{"compound": "La2RhIrAs2O2", "space_group": "P-4m2, no. 115", "method": "r2SCAN", "wavelength at the reflectance minimum [nm]": 700, "reflectivity at the bottom of the spectral dip [%]": 29}
{"compound": "La2Cu4InAl3", "space_group": "P-4m2, no. 115", "method": "r2SCAN", "ρλ product along the least favorable axis [×10⁻¹⁶ Ω m²]": 15.6}
{"compound": "NiCoCm2O6", "space_group": "R-3", "method": "r²SCAN+U", "μ_Ni [Bohr magnetons]": 1.55, "μ_Co [Bohr magnetons]": 1.40}
{"compound": "gallium sesquitelluride (Ga2Te3)", "space_group": "Cc, no. 9", "system": "temperature: 600, bands: hse06, carriers: holes, doping: 19", "method": "AMSET without the carriers' screening of phonons (r²SCAN's bands fitted to HSE06's, with spin-orbit coupling)", "AMSET thermopower at 600 K for 10¹⁹ cm⁻³ hole doping [uV/K]": 298, "(S²σ)_max for hole doping along the highest-PF axis (AMSET, T = 600 K) [μW/(cm K²)]": 13.2, "AMSET peak σS² along the most favorable axis divided by σS² along the least favorable axis at equal p-type doping and 600 K": 3.6}
{"compound": "rutile (titanium(IV) oxide)", "system": "V_Ti–F_O", "method": "HSE06", "remark": "sensitive to the host's soft mode; F_O–v_Ti can rearrange into a lower defect; shallow levels aren't counted", "minimum stable defect charge q [e]": -3}
{"compound": "Fe2IrSi", "space_group": "Immm", "method": "r2SCAN", "mean interband ε″ (800–2500 nm)": 20}
{"compound": "Ti3AgC", "space_group": "Pm-3m", "method": "r2SCAN", "imaginary part of the interband dielectric function at 3 eV": 10, "imaginary part of the interband dielectric function at 5 eV": 7.4}
{"compound": "InSbSeTe2", "space_group": "R-3m, no. 166", "system": "R-3m-type order, 33% pairs of dissimilar atoms", "method": "vdW-DF2", "calculated band gap Eg [eV]": 0.3}
{"compound": "SrNiPdAl5", "space_group": "Imm2, no. 44", "method": "r2SCAN", "dNN(Ni–Al) [Å]": 2.27, "dNN(Pd–Al) [Å]": 2.40, "dNN(Sr–Ni) [Å]": 3.30}
{"compound": "In2ScAl2N5", "space_group": "R3m", "method": "MACE-MPA-0 (machine-learned potential)", "remark": "without LO-TO splitting", "highest optical phonon frequency at Γ [cm⁻¹]": 757}
{"compound": "Sr2ThO4", "space_group": "Pbam, no. 55", "system": "(101) face", "method": "r2SCAN", "specific surface energy [J/m^2]": 1.0}
{"compound": "La2RhPd3Si4", "space_group": "P-4m2, no. 115", "method": "r2SCAN", "La 5d electron count per atom (filled states)": 2.2, "occupied La 5d band center relative to the Fermi level [eV]": -2.74, "La 4f electron count per atom (filled states)": 0.2, "occupied La 4f band center relative to the Fermi level [eV]": -2.18, "Rh 4d electron count per atom (filled states)": 8.4, "occupied Rh 4d band center relative to the Fermi level [eV]": -2.95}